Computed values

At the r2SCAN level, Co2AlSi3 in Pn-3m shows an electronic DOS in a window of about ±0.4 eV centered on the Fermi energy of 0.481 states/eV per atom, an arithmetic mean of the Voigt and Reuss shear moduli of 72.99 GPa, a VRH Young's modulus of 192.6 GPa, a maximum zone-centre vibrational frequency of the computational cell of 393.8 cm^-1, an energy relative to the composition-weighted average of CoSi2 and CoAl2 in their Fm-3m forms of -25.39 meV/atom and a polycrystalline Poisson's ratio ν (Hill average) of 0.319.